Crystal & Symmetry & System & observed & Theory & Result \\
\hline
rhombohedral Ac2 I1 P1 & R3̄m, rhombohedral & wavelength: 633, thickness: 10 & - & r2SCAN, from the optical spectrum & plasma frequency of the conduction electrons 2.61 eV \\
trigonal C2 K2 Pt1 & P3̄m1, trigonal & - & - & derived from G0W0 from HSE06 & one-shot GW bandgap correction ΔE_g on top of HSE06 0.89 eV \\
B2 YZn & Pm3̄m, cubic & -1.5% uniaxial strain along [001] & unstrained YZn (β' (ordered beta-brass type), Pm-3m): resistivity 30 μΩ cm (single crystal, 298 K, approximate value) & DFT-r2SCAN & ρ_ab (phonon-limited, 300 K) 39.07 uOhm cm; phonon contribution to the c-axis resistivity at 300 K 47.06 uOhm cm; electron-phonon coupling constant λ 0.572; conduction-electron mean free path at 300 K 2.997 nm \\
orthorhombic H6 Lu1 Ni2 Zr1 & Amm2, orthorhombic & - & - & DFT-r2SCAN & formation energy from the elements -0.51 eV per atom \\
tetragonal ordered Ge₀.₅Si₀.₅O₂ & I4̄, tetragonal & - & - & DFT-PBEsol & unit cell dimension a 4.992 Å; lattice parameter c 7.449 Å; theoretical density 2.947 g/cm^3; avg. NN distance r_NN 1.649 Å \\
monoclinic Bi3 Na7 O10 & C2, monoclinic & - & - & DFT-r2SCAN & formation energy from the elements -1.50 eV per atom \\
Ca3InH & Pm-3m & - & - & DFT-r2SCAN & magnetic moment per atom 0.00 μB per atom \\
cubic Be1 Li6 O4 & P4̄3m, cubic & - & - & DFT-r2SCAN & theoretical density 2.08 g/cm^3; E_coh 4.37 eV per atom \\
trigonal F6 Ga1 Na1 Ni1 & P3̄1c, trigonal & - & - & r2SCAN+U & theoretical density 3.96 g/cm^3; E_hull (compound itself excluded from the hull) 0 meV per atom \\
trigonal Hf2 S6 Si1 & P3̄1m, trigonal & - & - & DFT-HSE06 & calculated bandgap energy 1.17 eV \\
monoclinic Hf1 O8 Ti2 V1 & Cm, monoclinic & +1.5% biaxial strain in the (001) plane & - & DFT-PBE & largest Hf–ligand distance in the first coordination shell 2.260 Å; strain perpendicular to the (001) plane -1.079 % \\
SrFeNiAs2 & I-4m2 & - & - & DFT-r2SCAN & theoretical density 6.16 g/cm^3; E_hull (compound itself excluded from the hull) -1 meV per atom; E_coh 4.06 eV per atom; DOS at E_F 0.47 per eV per atom \\